compound & space group & system & functional & result \\
\hline
cesium yttrium zinc fluoride (Cs2YZn3F12) & R-3m & - & DFT-r2SCAN & distance to the convex hull 20 meV/atom; atomisation energy per atom 4.13 eV per atom; total DOS at the Fermi energy 0.19 per eV per atom; bare Sommerfeld coefficient 8.3 mJ/(mol K²); ρ 4.35 g/cc \\
Pt-Ag compound Pt3Ag2 & - & (0001)-oriented slab, approximately 12 Å thick, with Ni on the outermost Pt sites & PBEsol+DMFT & electronic specific heat coefficient Cel/T 157.70 mJ/(mol K²) \\